Within r2SCAN+rVV10, Rb$_{3}$Pr$_{2}$YSe$_{6}$ (space group No. 12) (remark: 4f levels left out) is found to have an energy above the hull (EAH) of 4 meV per atom and a ρ of 4.78 g/cm³.
Within DFT-PBEsol, rock-salt SrS (space group No. 225) is found to have a static k value of 11. In experiments on it, the static permittivity is 9.4.
Within r2SCAN + spin-orbit coupling, MnGa4O8 (space group C2/m) is found to have a magnetocrystalline anisotropy K of 0.11 MJ/m³, a MAE of 0.097 meV per magnetic atom, a μ₀H_K of 1.1 T, a magnetic hardness parameter κ of 1.50, a theoretical (BH)_max of 12 kJ/m³ and a net spin magnetization of 0.25 T.
Ag$_{2}$CdGeS$_{3}$Se (space group No. 8) was studied in DFT-PBEsol, where its average volume per atom equals 23 Å3/atom.
Within DFT-PBEsol, a beta-Po(10$\bar{1}$0) slab (t$_{film}$ = 8.2 Å) is found to have a mean nearest-neighbour (NN) spacing of 3.072 Å, a film thickness (nucleus to nucleus) of 6.377 Å and a shortest interatomic distance d$_{min}$ of 3.005 Å.
SrThCu2Si2 (space group P-3m1) was studied in DFT-HSE06, where its calculated energy gap equals 0.0 eV.
Within DFT-r2SCAN, BaGa$_{4}$ (space group No. 139) is found to have an ω$_{p}$ of 4.52 eV, a Fermi-surface rms average of v$_{F}$ of 8.09 ×10⁵ m/s, a ρ$_{0λ}$ product of 21.1 ×10⁻¹⁶ Ω m², a lowest Drude plasma frequency of 3.59 eV, a maximum plasma frequency of 4.91 eV and an electrical resistivity times electron mean free path (ρ·λ) for transport along the best axis of 18.1 ×10⁻¹⁶ Ω m².
Within DFT-r2SCAN, Mg$_{2}$BN$_{2}$Cl (space group No. 61) is found to have a conduction-band density-of-states effective mass of 0.41 m₀, an effective density of states for electrons at room temperature of 6.7e+18 cm^-3, a spacing of the two lowest CBs of 1.48 eV, a hole eff. mass of 7.1 m₀, a hole density-of-states effective mass of 10 m₀ and a N$_{v}$ at room temperature of 8.5e+20 cm^-3.
PbFe$_{4}$As$_{10}$O$_{22}$ (space group No. 2) was studied in r2SCAN+U+rVV10, where its energy above the hull (EAH) equals 0.0 meV per atom, its ρ equals 4.66 g/cm³ and its heat of formation with spin-orbit effects included equals -1.444 eV per atom. In experiments on it, the density is 4.4 g/cm³ (ludlockite, measured specific gravity).
Within HSE06+D3, Cr3Si (space group Pm-3n) is found to have a calculated energy gap of 0.0 eV. Experimentally, it has a band gap of 0 eV (A15, metallic, no gap).
I41/amd Mo2N(001) on Pm-3m RuAl(100) was studied in r2SCAN+rVV10, where its ideal work of separation equals 6.12 J/m2, its minimum atom–atom distance between film and substrate equals 2.04 Å and its interfacial contact potential equals -0.80 eV.
Ca$_{2}$Ni$_{2}$Sn$_{3}$ (space group No. 12) was studied in DFT-r2SCAN, where its average volume per atom equals 21 Å3/atom.